First-principles data

| Formula | Space group | Case | Functional | Remark | Result | observed |
|---|---|---|---|---|---|---|
| Cr-Pd-Ga compound CrPd6Ga | P4/mmm, #123 | - | r²SCAN | - | magnetization M 0.00 μB/atom | - |
| Fe2CoZnC (iron cobalt zinc carbide) | C2/m, #12 | - | r²SCAN | - | main component V_zz of the EFG tensor at Fe -11.0 ×10²¹ V/m²; EFG asymmetry parameter η at the Fe site 0.20; main component V_zz of the EFG tensor at Co -7.19 ×10²¹ V/m²; EFG asymmetry parameter η at the Co site 0.44; abs(C_Q) for Co 73.0 MHz; position of the highest-frequency peak in the cobalt NQR spectrum 15.3 MHz | - |
| Cd-Au compound Cd6Au | R-3, #148 | on the lattice of Cd6Cu | PBEsol | - | ⟨d_NN⟩ 2.875 Å; average nearest-neighbor distance at the 12-coordinate Au site 2.999 Å | - |
| SnIn2TeO8 | Cmmm, #65 | - | r²SCAN | - | highest LO frequency of the IR-active modes 798 cm-1 | - |
| Ti3O5 (titanium oxide) | Cmc21, #36 | - | r²SCAN+U | - | theoretical density 3.91 g/cm³ | Ti3O5 (monoclinic, C2/m): density 4.24 g/cm³ (X-ray density) |
| chalcopyrite MgSiP2 | I-42d, #122 | lithium substituting for magnesium, in the growth that favours it most | r²SCAN with HSE06 band edges | further charges may be stable | formation energy (E_F = E_g/2) 0.65 eV | - |
| In4SbAs3Si4S4 | R3m | - | PET-OMat-S (machine-learned potential) | - | minimum optical phonon frequency ω_min at the Γ point (imaginary modes negative) -157.9 cm-1 | - |
| CaAu2 | Imma | - | PBEsol with spin–orbit coupling | - | relative increase in electrical resistivity with temperature at 300 K 0.34 % per K; electrical resistivity at 77 K 2.6 uOhm cm; ρ_wire (8 nm, 300 K, best of three axes) 20 uOhm cm; current-weighted electron mean free path at 300 K 14 nm; Drude relaxation time at 300 K 16 fs; Wiedemann–Franz electronic thermal conductivity at 300 K 62 W m⁻¹ K⁻¹ | - |
| SrMg2S3 (strontium magnesium sulfide) | P-3m1, #164 | native magnesium interstitial | HSE06 | further charges may be stable | ε(+/2+) − E_v 3.42 eV; E_c − ε(+/2+) 0.12 eV; ε(0/+) − E_v 3.50 eV; E_c − ε(0/+) 0.03 eV | - |
| Rb2CuCl4·2H2O | P42/mnm | - | r²SCAN+U | - | average volume of rubidium atoms by Bader partitioning 26.7 Å^3; average volume of copper atoms by Bader partitioning 10.9 Å^3; average volume of oxygen atoms by Bader partitioning 17.4 Å^3; average volume of hydrogen atoms by Bader partitioning 1.9 Å^3; average volume of chlorine atoms by Bader partitioning 31.5 Å^3 | - |
| La-Cu-Zn compound La3CuZn3 | Imm2, #44 | - | r²SCAN | - | main component V_zz of the EFG tensor at Cu 7.71 ×10²¹ V/m²; EFG asymmetry parameter η at the Cu site 0.06; abs(C_Q) for Cu 41.0 MHz; position of the highest-frequency peak in the copper NQR spectrum 20.5 MHz | - |
| Cs4Ge2S7 | C2/c, #15 | - | r²SCAN+rVV10 | - | normalized first moment of the occupied S 3p projected density of states about the VBM -1.59 eV | - |